With r2SCAN+SOC, we obtain for Sr2MgBiP (Cmc21, No. 36) (remark: The undoped crystal's own electrons and holes change the coefficient by 10 μV/K or more up to 10¹⁸ per cm³ at 900 K, and the second set's often at heavier doping and lower temperature too. Those values hang on the gap, and on giving electrons and holes the same relaxation time. r2SCAN usually makes a gap too narrow. HSE06 gives these bands a gap of 0.95 eV) a ratio of a-axis electrical conductivity to relaxation time at 600 K without doping of 0.0025 ×10¹⁸ per Ω m s, a ratio of a-axis electrical conductivity to relaxation time at 900 K without doping of 0.058 ×10¹⁸ per Ω m s, an intrinsic σ/τ along b at 600 K of 0.00071 ×10¹⁸ per Ω m s, an intrinsic σ/τ along b at 900 K of 0.018 ×10¹⁸ per Ω m s, a σc/τ (undoped, 600 K) of 0.00071 ×10¹⁸ per Ω m s and a σc/τ (undoped, 900 K) of 0.018 ×10¹⁸ per Ω m s.

With r2SCAN meta-GGA, we obtain for YPdSi2 (Cmcm, No. 63) a CIE L* of 76, an a* value of -2, a b* of 5 and a C* of 5.

Calculations on TiIrCu (Cmcm, No. 63) with r2SCAN meta-GGA yield an imaginary part of the dielectric constant due to interband transitions at 0.5 eV of 103, an imaginary part of the dielectric constant due to interband transitions at 0.75 eV of 51, an imaginary part of the dielectric constant due to interband transitions at 1 eV of 32, an imaginary part of the dielectric constant due to interband transitions at 1.25 eV of 24, an imaginary part of the dielectric constant due to interband transitions at 1.5 eV of 22 and an imaginary part of the dielectric constant due to interband transitions at 2 eV of 22.

Calculations on C10H24CuN4O14 (P-1) with r2SCAN+rVV10 yield a hull distance of 117 meV/atom, a cohesion energy of 4.44 eV atom⁻¹ and a ρ of 1.83 g/cm^3.

Calculations on Y3ZrPt12 (P4/mmm, No. 123) with r2SCAN meta-GGA yield a 4d-projected electron count per Y site in the occupied bands of 2.2, a centroid of the occupied Y 4d PDOS (EF = 0) of -3.37 eV, a 4d-projected electron count per Zr site in the occupied bands of 2.9, a centroid of the occupied Zr 4d PDOS (EF = 0) of -3.65 eV, a 5d-projected electron count per Pt site in the occupied bands of 9.0 and a centroid of the occupied Pt 5d PDOS (EF = 0) of -3.15 eV.

Calculations on Ag2Cu3O6 (C2/m, No. 12) (double counting: following, bands: r2scan, kelvin: 600) with r2SCAN+DMFT at 600 K yield a relative DMFT spectral weight of the magnetic ions at the poorer gap edge (taken as 0 for no gap or a gap set by a wide band) of 0.00 %.

With r2SCAN meta-GGA, we obtain for MgZn4Se5 (P3m1, No. 156) a volume of 23.4 Å3/atom.

With HSE06+SOC, we obtain for hole carriers in HfNi3 (R-3m, No. 166) a Seebeck coefficient at 600 K and a carrier concentration of 1e+18 cm⁻³ of -5 μV/K, a Seebeck coefficient at 600 K and a carrier concentration of 1e+19 cm⁻³ of -5 μV/K, a Seebeck coefficient at 600 K and a carrier concentration of 1e+20 cm⁻³ of -5 μV/K and a Seebeck coefficient at 600 K and a carrier concentration of 1e+21 cm⁻³ of 9 μV/K.

Calculations on the (100) facet of Sn4SbTe3 (I4/mmm, No. 139) with r2SCAN+rVV10 yield a surface energy γ of 0.40 J/m2.

With r2SCAN meta-GGA, we obtain for Rb2AlHF4 (P4/mmm, No. 123) a Vzz at the F nucleus of 5.82 ×10²¹ V/m² and a fluorine electric field gradient (EFG) asymmetry parameter of 0.19.

With r2SCAN+rVV10, we obtain for C10H8Br4Cu2S8 (P21/c, No. 14) a nearest-neighbour C–H distance of 1.09 Å, a minimum C–C interatomic distance of 1.38 Å, a nearest-neighbour C–S distance of 1.71 Å, a nearest-neighbour Cu–S distance of 2.29 Å and a nearest-neighbour Cu–Br distance of 2.37 Å.

Calculations on YCuF6 (R-3, No. 148) with r2SCAN meta-GGA yield an average vibrational frequency of the yttrium atoms of 182 cm^-1, an average vibrational frequency of the copper atoms of 292 cm^-1 and an average vibrational frequency of the fluorine atoms of 291 cm^-1.

With r2SCAN meta-GGA, we obtain for LaRh2Al3 (Cmcm, No. 63) a ⟨q_Bader⟩(La) of 1.41 e, a ⟨q_Bader⟩(Rh) of -2.75 e and a ⟨q_Bader⟩(Al) of 1.36 e.

Calculations on AgAu2Zn2 (P4/mbm, No. 127) with r2SCAN meta-GGA yield a CIE L* of 88, an a* value of 0.00, a b* of 1 and a C* of 1.

With r2SCAN+rVV10, we obtain for Pm-3m TbMg(110) on C2/c Y2SiO5(20-1) (remark: this method failed a lab check: work of separation) a work per unit area to separate the interface into two free surfaces of 1.40 J/m2.

Calculations on Ag2ZnSiTe4 (I-4, No. 82) with DD-RSH-CAM with spin-orbit coupling yield a calculated energy by which the lowest direct gap exceeds the band gap with the DD-RSH-CAM functional of 0.00 eV.

Calculations on Ba3Ga2 (C2/c, No. 15) with r2SCAN meta-GGA yield a mean Bader basin volume V_Bader of Ba of 33.7 Å3 and a mean Bader basin volume V_Bader of Ga of 41.8 Å3.

With PBE+U, we obtain for Eu5Pb2P6 (Pbam, No. 55) an a-axis lattice constant of 12.45 Å, a unit-cell parameter b of 13.21 Å and a cell length c of 4.283 Å.

Calculations on the (112) facet of Cu3AsTe4 (I-42m, No. 121) with r2SCAN meta-GGA yield a surface energy γ of 0.31 J/m2.

With r2SCAN meta-GGA, we obtain for SrCa2Zn2 (P4/mbm, No. 127) a calculated electronic band gap of 0.00 eV.

With r2SCAN+U, we obtain for Tl2MgV3F12 (C2/m, No. 12) a nearest-neighbour V–F distance of 1.91 Å, a nearest-neighbour Mg–F distance of 1.97 Å and a nearest-neighbour Tl–F distance of 2.79 Å.

Calculations on C8H16Au2N8Ni (C2/m, No. 12) with r2SCAN+rVV10 yield a shear modulus of elasticity of 6.1 GPa, a Young's modulus of 16.1 GPa, a Poisson's ratio ν of 0.33, a ρ of 3.16 g/cm^3, an incompressibility K of 11.9 GPa and an elastic anisotropy (universal index) of 12.

With r2SCAN meta-GGA, we obtain for YScO2(O2) (Cm, No. 8) a volume of 11.7 Å3/atom.

With r2SCAN+rVV10, we obtain for SrCaCuAl (R3m) a shear modulus of elasticity of 8.3 GPa, a Young's modulus of 22.4 GPa, a Poisson's ratio ν of 0.34, a ρ of 2.91 g/cm^3, an incompressibility K of 22.3 GPa and an elastic anisotropy (universal index) of 1.8.